First-principles data

With phonons alone in r²SCAN, at 300 K, we obtain for Th5As4Se (space group Immm) an electronic mean free path ℓ at T = 300 K calculated with r²SCAN of 7.5 nm.